First-principles data

r2SCAN+rVV10 run on PbY₂O₂ [I4/mmm, tetragonal] finished: total magnetization per formula unit = 0.00 Bohr magnetons